Computed values

compound, space group, functional, result
ordered InSe0.75S0.25, "C2/m, #12", PBE+D3(BJ), volume of the unit cell (32 atoms) 910.5 Å³
SSc6Se5, "C2/m, #12", r2SCAN+D3(BJ), unit cell volume (24 atoms) 472.1 Å³
alpha-BLi3N2, -, LDA, unit-cell volume (12 atoms) 105.2 Å³
CaMgP2Sr, "Cmc2_1, #36", HSE06, unit cell volume 505.0 Å³; number of atoms in the cell 20